DFT results

NaBa3PdO6 [R-3c]
functional: r2SCAN
mean local plus induced spin moment per Pd atom: 0.99 μ_B